{"compound": "BaI2", "space_group": "P42/mnm", "method": "HSE06", "unit cell volume [Å³]": 342.7, "number of formula units Z": 2, "volume per atom [Å³]": 57.12}
{"compound": "InS", "space_group": "Pnnm", "method": "PBE", "conventional cell volume [Å³]": 208.5, "number of formula units Z": 4}
{"compound": "SrYAl4", "space_group": "F-43m", "method": "HSE06", "cell volume (24 atoms) [Å³]": 522.7}
{"compound": "RbMgSbCl6", "space_group": "P312", "method": "MS-B86bl", "unit cell volume [Å³]": 310.5, "number of atoms in the cell": 9}
{"compound": "Al4N2PAs", "space_group": "Cm", "method": "MACE-MPA-0 (machine-learned potential)", "volume of the conventional unit cell [Å³]": 249.1, "number of atoms in the cell": 16}
{"compound": "Hf2ZrTiN4", "space_group": "P2/m", "method": "MACE-MPA-0 (machine-learned potential)", "conventional cell volume [Å³]": 91.04, "number of formula units Z": 1, "volume per atom [Å³]": 11.38}
{"compound": "CdPbSn", "space_group": "Fmmm", "method": "MACE-MPA-0 (machine-learned potential)", "volume of the unit cell [Å³]": 677.2, "number of formula units Z": 8, "volume per atom [Å³]": 28.22}
{"compound": "L11 PtCu", "space_group": "R-3m", "method": "LDA", "volume of the unit cell (hexagonal axes, 6 atoms) [Å³]": 78.28}
{"compound": "Ru2P3N", "space_group": "Pm", "method": "r2SCAN", "unit-cell volume (Z = 1) [Å³]": 78.97, "volume per atom [Å³]": 13.16}
{"compound": "LiErS2", "space_group": "R-3m", "method": "rev-vdW-DF2", "cell volume (hexagonal axes) [Å³]": 473.0, "number of atoms in the cell": 24}
{"compound": "D03 Fe3Ni", "method": "PBE", "unit cell volume (16 atoms) [Å³]": 186.7}
{"compound": "CuCdAlS3", "space_group": "Cm", "method": "r2SCAN", "unit cell volume [Å³]": 245.5, "number of formula units Z": 2}
{"compound": "Pb4GeSeTe4", "space_group": "R3m", "method": "PW91", "cell volume V (hexagonal axes, Z = 3) [Å³]": 990.2}
{"compound": "TlRaO3", "space_group": "Pm-3m", "method": "r2SCAN", "volume of the unit cell (Z = 1) [Å³]": 81.50}
{"compound": "VReAs2", "space_group": "P21/m", "method": "r2SCAN", "unit cell volume [Å³]": 126.4, "number of formula units Z": 2}
{"compound": "Rb2ZnTiO4", "space_group": "I-4", "method": "r2SCAN", "conventional cell volume [Å³]": 274.6, "number of atoms in the cell": 16}
{"compound": "chalcopyrite ZnGeP2", "space_group": "I-42d", "method": "LAK", "unit cell volume [Å³]": 331.5, "number of atoms in the cell": 16, "volume per atom [Å³]": 20.72}
{"compound": "Lu2Pt3Pd3", "space_group": "Pmmm", "method": "LAK", "cell volume V [Å³]": 141.1, "number of formula units Z": 1, "volume per atom [Å³]": 17.64}
{"compound": "Y2Cu8AlGa3", "space_group": "P-4m2", "method": "r2SCAN", "unit cell volume [Å³]": 205.2, "number of formula units Z": 1}
{"compound": "TaW2B3", "space_group": "Cmcm", "method": "r²SCAN+D4", "conventional cell volume (24 atoms) [Å³]": 253.0}
{"compound": "CrMo2CN2", "space_group": "Imm2", "method": "PBEsol", "unit cell volume (Z = 2) [Å³]": 114.6}
{"compound": "K2Pb2PSb", "space_group": "P3m1", "method": "PET-MAD-S 1.6 (machine-learned potential)", "unit cell volume (6 atoms) [Å³]": 206.9}
{"compound": "VW2Mo3C6", "space_group": "P3m1", "method": "r2SCAN", "volume of the conventional unit cell (12 atoms) [Å³]": 122.8}
{"compound": "Ag3PdCl7", "space_group": "Cm", "method": "r²SCAN+rVV10", "volume of the unit cell [Å³]": 530.0, "number of atoms in the cell": 22}